BiCoTeO6 (P-31c) / r2SCAN+U / electron DOS effective mass 4.7 m_0 / effective density of states at the conduction band edge at 300 K 2.5e+20 per cm³ / CB1–CB2 separation 0.23 eV / effective hole mass 1.5 m_0 / m*$_{DOS}$,h 2.2 m_0 / hole effective density of states (Nv) at 300 K 8.4e+19 per cm³
CuFrF$_{5}$ (Immm) / r²SCAN / electron DOS effective mass 3.6 m_0 / effective density of states at the conduction band edge at 300 K 1.7e+20 per cm³ / CB1–CB2 separation within the CBM spin channel 0.42 eV / effective hole mass 0.59 m_0 / m*$_{DOS}$,h 3.2 m_0 / hole effective density of states (Nv) at 300 K 1.5e+20 per cm³
SnBa$_{2}$Te$_{2}$S$_{2}$ (P2$_{1}$/m) / r2SCAN+rVV10 / electron DOS effective mass 0.55 m_0 / effective density of states at the conduction band edge at 300 K 1e+19 per cm³ / CB1–CB2 separation 0.38 eV / effective hole mass 0.61 m_0 / m*$_{DOS}$,h 0.73 m_0 / hole effective density of states (Nv) at 300 K 1.6e+19 per cm³
NaK$_{3}$Cs$_{2}$Br$_{6}$ (C2/m) / r2SCAN+rVV10 / electron DOS effective mass 0.38 m_0 / effective density of states at the conduction band edge at 300 K 5.9e+18 per cm³ / CB1–CB2 separation 1.63 eV / effective hole mass 8.6 m_0 / m*$_{DOS}$,h 8.2 m_0 / hole effective density of states (Nv) at 300 K 5.9e+20 per cm³
Cm$_{2}$(CN$_{2}$)NCl (Cmmm) / r²SCAN / electron DOS effective mass 1.1 m_0 / effective density of states at the conduction band edge at 300 K 2.9e+19 per cm³ / CB1–CB2 separation within the CBM spin channel 0.38 eV / effective hole mass 1.9 m_0 / m*$_{DOS}$,h 3.1 m_0 / hole effective density of states (Nv) at 300 K 1.4e+20 per cm³
RaCd2Sb2 (P-3m1) / r2SCAN+rVV10 / electron DOS effective mass 0.41 m_0 / effective density of states at the conduction band edge at 300 K 6.6e+18 per cm³ / CB1–CB2 separation 0.59 eV / effective hole mass 0.32 m_0 / m*$_{DOS}$,h 0.63 m_0 / hole effective density of states (Nv) at 300 K 1.3e+19 per cm³
Cu$_{2}$YLaO$_{4}$ (P$\bar{3}$m1) / r²SCAN / electron DOS effective mass 2.4 m_0 / effective density of states at the conduction band edge at 300 K 9.2e+19 per cm³ / CB1–CB2 separation 0.42 eV / effective hole mass 4.1 m_0 / m*$_{DOS}$,h 12 m_0 / hole effective density of states (Nv) at 300 K 1e+21 per cm³
C$_{10}$H$_{6}$O$_{2}$S$_{2}$ (P2$_{1}$/c) / r2SCAN+rVV10 / electron DOS effective mass 6.0 m_0 / effective density of states at the conduction band edge at 300 K 3.7e+20 per cm³ / CB1–CB2 separation 0.00 eV / effective hole mass 3.8 m_0 / m*$_{DOS}$,h 6.2 m_0 / hole effective density of states (Nv) at 300 K 3.9e+20 per cm³